[r2SCAN with the coupling to phonons] Sc2AsSe [P63/mmc]: Sommerfeld coefficient γ in r2SCAN = 6.53 mJ/(mol K²)